Computed values

Formula  Space group  Case  Functional  Remark  Result
NiAs-type nickel(II) telluride  -  -  r2SCAN  doubtful  density of states N(E) averaged over approximately EF ± 0.2 eV 0.600 states/eV per atom; mean Fermi speed 4.802 10⁵ m/s; orientationally averaged unscreened plasma frequency 5.808 eV; ħω_p,c 6.646 eV
TiZr2N3  P-3m1  in the HfZr2N3 lattice  LDA+SOC  -  density of states N(E) averaged over approximately EF ± 0.2 eV 0.376 states/eV per atom
CuAl  Pmmn  on the lattice of AgAl  PBEsol  -  density of states N(E) averaged over approximately EF ± 0.2 eV 0.341 states/eV per atom; mean Fermi speed 7.734 10⁵ m/s; orientationally averaged unscreened plasma frequency 7.009 eV; orientation-averaged ρλ product 10.34 10⁻¹⁶ Ω m²
Pt2Al3  P-3m1  -3% isotropic strain within the (0001) plane  PBEsol  -  density of states N(E) averaged over approximately EF ± 0.2 eV 0.166 states/eV per atom; orientationally averaged unscreened plasma frequency 5.471 eV; ħω_p,ab 5.925 eV; orientation-averaged ρλ product 17.28 10⁻¹⁶ Ω m²; bulk resistivity × MFP, basal plane 14.72 10⁻¹⁶ Ω m²; ρλ along the c-axis 26.55 10⁻¹⁶ Ω m²
CsCl-type ruthenium monosilicide  Pm-3m  -  PBEsol  doubtful  density of states N(E) averaged over approximately EF ± 0.2 eV 0.113 states/eV per atom
AgAl  P2_13  in the PdAl lattice  r2SCAN  -  density of states N(E) averaged over approximately EF ± 0.2 eV 0.231 states/eV per atom
WSiN2  P3m1  -  PBE  -  density of states N(E) averaged over approximately EF ± 0.2 eV 0.088 states/eV per atom
CoNiSn2  P4/mmm  -  r2SCAN  -  density of states N(E) averaged over approximately EF ± 0.2 eV 0.613 states/eV per atom; mean Fermi speed 4.042 10⁵ m/s; shear modulus (VRH average) 15.59 GPa; isotropic Young's modulus in the Voigt–Reuss–Hill (VRH) scheme 45.04 GPa; C11 170.6 GPa; C12 123.8 GPa
Mg2Ni3N  R-3m  -  PBE  -  density of states N(E) averaged over approximately EF ± 0.2 eV 0.506 states/eV per atom
beryllium (Be)  P6_3/mmc  under an applied pressure of 10 GPa  r2SCAN  -  density of states N(E) averaged over approximately EF ± 0.2 eV 0.053 states/eV per atom; orientationally averaged unscreened plasma frequency 6.033 eV; ħω_p,ab 6.485 eV; ħω_p,c 5.009 eV; orientation-averaged ρλ product 18.54 10⁻¹⁶ Ω m²; bulk resistivity × MFP, basal plane 16.41 10⁻¹⁶ Ω m²
ZrTiC  R3m  -  r2SCAN  -  density of states N(E) averaged over approximately EF ± 0.2 eV 0.574 states/eV per atom; mean Fermi speed 3.241 10⁵ m/s
Y2C  R-3m  +3% uniaxial strain along [0001], other dimensions held  r2SCAN  -  density of states N(E) averaged over approximately EF ± 0.2 eV 0.792 states/eV per atom; mean Fermi speed 2.383 10⁵ m/s; orientationally averaged unscreened plasma frequency 2.438 eV; ħω_p,ab 2.820 eV; ħω_p,c 1.388 eV; orientation-averaged ρλ product 20.39 10⁻¹⁶ Ω m²
VNbN2  P-6m2  -  PBE  -  density of states N(E) averaged over approximately EF ± 0.2 eV 0.300 states/eV per atom; mean Fermi speed 3.270 10⁵ m/s
Ta2Re3  R-3m  -  r2SCAN  -  density of states N(E) averaged over approximately EF ± 0.2 eV 0.570 states/eV per atom; shear modulus (VRH average) 156.8 GPa; isotropic Young's modulus in the Voigt–Reuss–Hill (VRH) scheme 402.6 GPa; C11 525.7 GPa; C12 221.1 GPa; C13 195.6 GPa
L12 LuAl3  -  -  PW91  -  density of states N(E) averaged over approximately EF ± 0.2 eV 0.326 states/eV per atom; mean Fermi speed 7.423 10⁵ m/s
FeCo3PtNi3  P-4m2  -  vdW-DF-cx  -  density of states N(E) averaged over approximately EF ± 0.2 eV 1.150 states/eV per atom; spin polarization P close to the Fermi level -58.10 %; largest local spin magnetic moment μ_spin 2.621 μB